| compound | symmetry | system | functional | remark | result |
|---|---|---|---|---|---|
| Tl3As2F9 | P-3m1 | - | r2SCAN shifted to the HSE06 gap+SOC | - | long-wavelength refractive index 1.77; ion-clamped dielectric constant 3.14; index of refraction n for 589 nm light 1.82; optical birefringence (λ → ∞) 0.027; birefringence at 589 nm 0.036; Abbe number (νd) 24 |
| Ag2Si2O5 | I4/mcm | - | r2SCAN meta-GGA | - | bulk modulus 75 GPa |
| RuErBa2O6 | Fm-3m | at a temperature of 600 K | r2SCAN meta-GGA | - | cubic force at classical thermal amplitudes (% of harmonic) 22; percentage of the inverse lifetime of heat-carrying phonons due to four-phonon collisions 22; Wigner coherence term as a percentage of total κL 11 |
| CuYBaTe2Se | Cmcm | - | r2SCAN+rVV10 | - | electric field gradient (EFG) Vzz at barium nuclei -0.48 ×10²¹ V/m²; electric field gradient asymmetry η at the barium nucleus 0.97; Ba quadrupolar coupling magnitude 2.72 MHz; highest ν_NQR(Ba) 1.56 MHz; electric field gradient (EFG) Vzz at yttrium nuclei -1.07 ×10²¹ V/m²; electric field gradient asymmetry η at the yttrium nucleus 0.24 |
| SrMgAu2Si | I-4m2 | - | r2SCAN meta-GGA | - | DOS at EF 0.41 per eV per atom |
| wurtzite CdSe | P63mc | Ta-for-Cd substitution (Ta_Cd) | HSE06 hybrid DFT | further charges may be stable | PL FWHM (300 K, electron capture, initial charge +3) 0.29 eV |
| Zn4Sc3 | I4/mmm | - | r2SCAN meta-GGA | - | density ρ 5.253 g/cc; average nearest-neighbor distance 2.758 angstrom; lattice parameter a 3.059 angstrom; cell parameter along the c axis 26.78 angstrom; Zn-site bond distance averaged over the first neighbor shell 2.918 angstrom |
| Ti4CN3 | R-3m | - | r2SCAN meta-GGA | - | superconducting gap variation over the Fermi surface (r2SCAN) 44 %; ξ0 (clean limit) 94 nm; clean-limit London penetration depth (r2SCAN) 39 nm; twice the first moment of the Eliashberg function α²F(ω) in r2SCAN 1184 meV²; logarithmic average phonon frequency ω_log in r2SCAN 36.3 meV |